Computed values

Cs2In2As2O (C2/m) was studied in HSE12, where its mean electron mass equals 0.19 m_e.